ilmenite cadmium metastannate [R-3] by PBEsol -> wavenumber of the lowest-lying optical phonon at the Brillouin zone centre (negative if imaginary) 102.7 1/cm, orientation-averaged phonon thermal conductivity at 300 K 7.390 W m-1 K-1, 300 K lattice thermal conductivity (LTC) transverse to the c axis 8.240 W m-1 K-1, c-axis component of the lattice thermal conductivity tensor at 300 K 5.689 W m-1 K-1, orientation-averaged phonon thermal conductivity at 300 K for isotopically pure material 7.486 W m-1 K-1
SrGa<sub>4</sub>O<sub>7</sub> [C2/c], uniaxial strain ∥ [001]: -0.8% by r²SCAN -> wavenumber of the lowest-lying optical phonon at the Brillouin zone centre (negative if imaginary) 73.50 1/cm
Ga<sub>2</sub>AlP<sub>2</sub>Sb [Cm] by LDA -> wavenumber of the lowest-lying optical phonon at the Brillouin zone centre (negative if imaginary) 70.26 1/cm
Ga<sub>5</sub>AlP<sub>5</sub>As [P3m1] by r²SCAN -> wavenumber of the lowest-lying optical phonon at the Brillouin zone centre (negative if imaginary) 50.57 1/cm, orientation-averaged phonon thermal conductivity at 300 K 63.40 W m-1 K-1, 300 K lattice thermal conductivity (LTC) transverse to the c axis 71.02 W m-1 K-1, orientation-averaged phonon thermal conductivity at 300 K for isotopically pure material 66.51 W m-1 K-1
BaFe2PAs [I4mm], +1.5% uniaxial strain along [100] by PBEsol -> wavenumber of the lowest-lying optical phonon at the Brillouin zone centre (negative if imaginary) 100.5 1/cm
GaAl<sub>2</sub>P<sub>3</sub> [Immm] by PBEsol -> wavenumber of the lowest-lying optical phonon at the Brillouin zone centre (negative if imaginary) 102.1 1/cm
Fe2CoPt2Ni [P4mm] by EAM (force field) -> wavenumber of the lowest-lying optical phonon at the Brillouin zone centre (negative if imaginary) 67.02 1/cm
Cd2SnS2Se [P3m1] by PBEsol -> wavenumber of the lowest-lying optical phonon at the Brillouin zone centre (negative if imaginary) 67.16 1/cm
K3F2Br [Immm] by r²SCAN -> wavenumber of the lowest-lying optical phonon at the Brillouin zone centre (negative if imaginary) 51.78 1/cm, average high-frequency dielectric constant 2.145, mean long-wavelength refractive index 1.464
Ag2InGaTe4 [I-42m] by r²SCAN -> wavenumber of the lowest-lying optical phonon at the Brillouin zone centre (negative if imaginary) 31.81 1/cm, orientation-averaged phonon thermal conductivity at 300 K 1.978 W m-1 K-1, 300 K lattice thermal conductivity (LTC) transverse to the c axis 2.136 W m-1 K-1, c-axis component of the lattice thermal conductivity tensor at 300 K 1.662 W m-1 K-1, orientation-averaged phonon thermal conductivity at 300 K for isotopically pure material 1.990 W m-1 K-1
WRh [Pmma], +2.4% isotropic strain within the (010) plane by r²SCAN -> wavenumber of the lowest-lying optical phonon at the Brillouin zone centre (negative if imaginary) 58.76 1/cm
cubic Hf3N4 [I-43d], -3% uniaxial strain along [110] by HISS -> wavenumber of the lowest-lying optical phonon at the Brillouin zone centre (negative if imaginary) 97.55 1/cm
epsilon-FeSi-type nickel monosilicide, uniaxial strain ∥ [001]: -1.2% by PBEsol -> wavenumber of the lowest-lying optical phonon at the Brillouin zone centre (negative if imaginary) 104.3 1/cm
Ti<sub>4</sub>RhPd [P4/mmm], -1% isotropic strain within the (001) plane by HSE06 -> wavenumber of the lowest-lying optical phonon at the Brillouin zone centre (negative if imaginary) 96.70 1/cm
SnPb<sub>3</sub>C<sub>2</sub>Ge<sub>2</sub> [Pmm2], +0.8% isotropic strain within the (001) plane by r²SCAN -> wavenumber of the lowest-lying optical phonon at the Brillouin zone centre (negative if imaginary) 31.67 1/cm
Cd<sub>3</sub>Hg<sub>2</sub>STe<sub>4</sub> [R3m] by r²SCAN -> wavenumber of the lowest-lying optical phonon at the Brillouin zone centre (negative if imaginary) 16.01 1/cm